{"compound": "GaAlNi4Zr4Sb2", "space_group": "I-4", "method": "GAM", "unit-cell volume [Å³]": 441.6, "number of formula units Z": 2}
{"compound": "Cr2Tb2C3", "space_group": "C2/m", "method": "r2SCAN", "conventional cell volume [Å³]": 189.8, "number of formula units Z": 2}
{"compound": "Cd2Al3ZnCa3", "space_group": "P-62m", "method": "SevenNet-0 (machine-learned potential)", "remark": "doubtful: it relaxed to a cell whose proportions differ from the given one's by over 8%", "unit cell volume (Z = 1) [Å³]": 208.6}
{"compound": "V2WTi", "space_group": "Fm-3m", "method": "PBE", "volume of the unit cell [Å³]": 237.9, "number of atoms in the cell": 16}
{"compound": "yttrium orthoniobate (YNbO4)", "space_group": "P2/c", "method": "r²SCAN+rVV10", "volume of the unit cell (Z = 2) [Å³]": 145.2}
{"compound": "SrBaSiO4", "space_group": "P212121", "method": "PBEsol", "volume of the unit cell [Å³]": 406.3, "number of formula units Z": 4}
{"compound": "InMg3Sc2", "space_group": "Fmmm", "method": "r2SCAN", "cell volume (48 atoms) [Å³]": 1096, "volume per atom [Å³]": 22.83}
{"compound": "MoPt2Se5Te", "space_group": "Cm", "method": "optPBE-vdW", "unit cell volume [Å³]": 438.6, "number of formula units Z": 2, "volume per atom [Å³]": 24.36}
{"compound": "Ni5AgCu4Sn2", "space_group": "Cm", "method": "r2SCAN", "cell volume V (24 atoms) [Å³]": 309.8, "volume per atom [Å³]": 12.91}
{"compound": "SrZrMoO6", "space_group": "P21212", "method": "PBE", "conventional cell volume (Z = 2) [Å³]": 256.1}
{"compound": "Zn2Sc2O5", "space_group": "P-3m1", "method": "SevenNet-l3i5 (machine-learned potential)", "unit cell volume (9 atoms) [Å³]": 106.5}
{"compound": "Pb8NaRbCs6", "space_group": "Pa-3", "method": "r²SCAN+rVV10", "volume of the conventional unit cell [Å³]": 3078, "number of formula units Z": 4}
{"compound": "Rb4ZrTiBi4", "space_group": "I222", "method": "r²SCAN+SOC", "cell volume V [Å³]": 884.4, "number of formula units Z": 2}
{"compound": "GeSi38BC39As", "space_group": "P1", "method": "r2SCAN", "volume of the unit cell (80 atoms) [Å³]": 836.0}
{"compound": "Fe4Ir3", "space_group": "I4/mmm", "method": "r2SCAN", "remark": "doubtful", "unit cell volume [Å³]": 183.5, "number of formula units Z": 2}
{"compound": "Al2BaTe4", "space_group": "P4/nbm", "method": "PET-OMat-S (machine-learned potential)", "volume of the conventional unit cell [Å³]": 512.3, "number of atoms in the cell": 14, "volume per atom [Å³]": 36.59}
{"compound": "AlAg4Sc5", "space_group": "P4/mmm", "method": "LDA", "cell volume V [Å³]": 186.3, "number of formula units Z": 1}
{"compound": "HgZnS2", "space_group": "P3m1", "method": "LDA", "unit cell volume [Å³]": 86.13, "number of formula units Z": 1}
{"compound": "La2PbCs2S5", "space_group": "R3m", "method": "r²SCAN+rVV10", "unit cell volume (hexagonal axes, 60 atoms) [Å³]": 1874}
{"compound": "Cd2Zn2SSeTe2", "space_group": "P-4", "method": "PBEsol", "volume of the conventional unit cell (16 atoms) [Å³]": 428.9}
{"compound": "dyscrasite (Ag3Sb)", "space_group": "Pmm2", "method": "LDA", "unit cell volume (4 atoms) [Å³]": 73.76, "volume per atom [Å³]": 18.44}
{"compound": "Sc3HfTa2P6", "space_group": "C2/m", "method": "PBEsol", "volume of the conventional unit cell (24 atoms) [Å³]": 406.9, "volume per atom [Å³]": 16.95}
{"compound": "Ruddlesden–Popper SnCs2I4", "method": "r²SCAN+rVV10", "volume of the conventional unit cell (14 atoms) [Å³]": 711.2}
{"compound": "GaInAsSb", "space_group": "P3m1", "method": "LDA", "unit-cell volume [Å³]": 110.4, "number of atoms in the cell": 4, "volume per atom [Å³]": 27.60}